Computed values

Crystal & Symmetry & Functional & Result \\
\hline
β-NaFeO2-type lithium gallium diselenide & - & r2SCAN & 4s-projected electron count per Ga site in the occupied bands 1.0; normalized first moment of the occupied Ga 4s projected density of states about the VBM -6.71 eV; 4p-projected electron count per Ga site in the occupied bands 1.7; 4p-projected electron count per Se site in the occupied bands 4.7; normalized first moment of the occupied Se 4p projected density of states about the VBM -1.76 eV \\
Fe2Si & P-3m1 & r2SCAN & bulk modulus B 242 GPa \\
MgCrPd$_{14}$ & #123 & r2SCAN with spin–orbit coupling & magnetic polarization J (spin only) 0.11 T \\
C$_{12}$H$_{14}$O$_2$ & #2 & r2SCAN+rVV10 & bulk modulus B 13 GPa \\